Within vdW-DF-cx, SnSi5C2 in Pmm2 is found to have a volume of the conventional unit cell of 119.5 Å³, a number of formula units Z of 1 and a volume per atom of 14.94 Å³.
Within PET-OMAD-S (machine-learned potential), chalcopyrite zinc germanium arsenide is found to have a unit cell volume (Z = 4) of 358.9 Å³.
Within HSE, orthorhombic HZnOF in Pmn2_1, #31 is found to have a volume of the unit cell (Z = 2) of 73.57 Å³.
Na2Ti2O5 in C2/m was studied in HSE, where its unit cell volume equals 245.9 Å³ and its number of formula units Z equals 2.
orthorhombic lithium metaborate in Pna2_1, #33 was studied in r²SCAN, where its cell volume equals 149.9 Å³ and its number of atoms in the cell equals 16.
Within GGA-PBEsol, CuAu-ordered copper gallium diselenide is found to have a volume of the unit cell (4 atoms) of 85.92 Å³.
Ag3AuHg4S4 in P-1 was studied in r²SCAN, where its unit cell volume (12 atoms) equals 291.5 Å³ and its volume per atom equals 24.30 Å³.
Within r²SCAN, hexagonal Eu3Hf3Sb4 in P-6m2, #187 is found to have a unit-cell volume (Z = 2) of 610.0 Å³ and a volume per atom of 30.50 Å³.
Ca2LaTaO6 in R-3 was studied in r²SCAN, where its unit-cell volume (hexagonal axes) equals 433.6 Å³, its number of atoms in the cell equals 30 and its volume per atom equals 14.45 Å³.
tetragonal ordered HgS0.5Se0.5 in P-4m2, #115 was studied in AM05, where its cell volume equals 106.7 Å³, its number of atoms in the cell equals 4 and its volume per atom equals 26.68 Å³.
monoclinic copper oxychloride in P2_1/c, #14 was studied in r²SCAN+U, where its cell volume V equals 377.6 Å³ and its number of formula units Z equals 4.
Within r²SCAN+U, rhombohedral Co2Fe3Cr(PO4)6 in R3, #146 is found to have a volume of the unit cell (hexagonal axes) of 1286 Å³, a number of formula units Z of 3 and a volume per atom of 11.91 Å³.
Within HSE, rhombohedral Ga2N in R-3m, #166 is found to have a volume of the unit cell (hexagonal axes, Z = 6) of 224.4 Å³.
Within DFT-LDA, zinc-blende BeSe in F-43m is found to have a cell volume V of 131.5 Å³ and a number of atoms in the cell of 8.
hexagonal WRu5 in P-62m, #189 was studied in GGA-PBEsol, where its conventional cell volume equals 82.23 Å³ and its number of atoms in the cell equals 6.
orthorhombic YSn in Cmcm, #63 was studied in HSE, where its cell volume V equals 218.9 Å³ and its number of atoms in the cell equals 8.